{"compound": "β-Li3TiF6", "method": "HSE06", "calculated lowest direct bandgap [eV]": 3.45}
{"compound": "hexagonal YRh6Si4", "space_group": "#187", "method": "r2SCAN", "formation energy [eV/atom]": -1.05}
{"compound": "tetragonal AgGaSiSe4", "space_group": "#82", "system": "Sn dopant on a Ga site (Sn_Ga)", "method": "DD-RSH-CAM", "trap level Et − Ev (+1/0) [eV]": 1.78, "trap depth Ec − Et (+1/0) [eV]": 1.31, "trap level Et − Ev (0/-1) [eV]": 1.83, "trap depth Ec − Et (0/-1) [eV]": 1.26}
{"compound": "trigonal Y3BiP2", "space_group": "#164", "method": "r2SCAN+rVV10", "CIELAB lightness L*": 69, "a*": 1, "b* value": 5, "C* value in CIELAB color space": 5}
{"compound": "Ti3SnO8", "space_group": "P-43m", "method": "PET-OMat-S (machine-learned potential)", "remark": "without LO-TO splitting", "top zone-centre optical mode [cm⁻¹]": 741}
{"compound": "orthorhombic MgRh2In2", "space_group": "#74", "method": "r2SCAN", "spectral reflectance R(λ) at 450 nm [%]": 41, "spectral reflectance R(λ) at 550 nm [%]": 43, "spectral reflectance R(λ) at 633 nm [%]": 54, "spectral reflectance R(λ) at 650 nm [%]": 55}
{"compound": "orthorhombic SrPd2Sn4(311) surface", "space_group": "#63", "method": "r2SCAN+rVV10", "surface energy σ [J/m^2]": 0.95}
{"compound": "Ba2HfO4", "space_group": "I4/mmm", "system": "element: O, hole: whole", "method": "r2SCAN, with a whole hole", "first inflection point of the O K-edge with a full core hole [eV]": 531.5, "position of the first O K-edge XANES peak (full core hole) [eV]": 532.7, "σ_abs at the first O K-edge XAS peak (FCH) [Mb]": 0.891, "photon energy of the most intense O 1s NEXAFS resonance with a full core hole [eV]": 532.7}
{"compound": "solid hydrogen peroxide (HO)", "space_group": "#92", "system": "+2.4% biaxial strain in the (110) plane", "method": "rVV10", "remark": "without LO-TO splitting", "top zone-centre optical mode [cm⁻¹]": 3209}
{"compound": "tetragonal ZrCuGeSi", "space_group": "#129", "method": "HSEsol", "calculated bandgap energy [eV]": 0.00}
{"compound": "rhombohedral CdZn3S2Te2", "space_group": "#160", "method": "r2SCAN", "lattice constant a [Å]": 4.131, "lattice parameter c [Å]": 41.13}
{"compound": "cubic Cd2Nb2O7", "space_group": "#227", "method": "r2SCAN", "density of states effective mass for electrons [m0]": 0.37, "conduction-band effective DOS at 300 K [cm⁻³]": 5.5e+18, "energy distance from the lowest conduction band to the next [eV]": 0.85, "effective hole mass [m0]": 2.0, "hole DOS mass mdh [m0]": 14, "effective density of states at the valence band edge at 300 K [cm⁻³]": 1.4e+21}
{"compound": "triclinic Fe3Al2Si3", "space_group": "#2", "system": "neutral vacant Si site (Va_Si), site 2i at 0.28 0.04 0.53, Si-rich", "method": "r2SCAN", "unrelaxed defect formation energy [eV]": 2.68, "change in total magnetization [μ_B]": 1.9}
{"compound": "rhombohedral La2CuRhO6", "space_group": "#148", "method": "r2SCAN", "convex hull distance ΔE_hull [meV atom⁻¹]": 11, "crystal binding energy relative to isolated atoms [eV/atom]": 5.74, "mass per unit volume [g/cc]": 7.41}
{"compound": "tetragonal K3BeH5", "space_group": "#140", "method": "r2SCAN", "effective mass of electrons in the (001) plane [m0]": 1.5, "electron mass parallel to the c-axis [m0]": 0.56}
{"compound": "rhombohedral Hf3ZrTiN5", "space_group": "#160", "system": "Se dopant on a N site (Se_N) (site 2 of 5), 1 in 20", "method": "PBEsol", "DOS within ~0.4 eV of EF [states/eV per atom]": 0.333}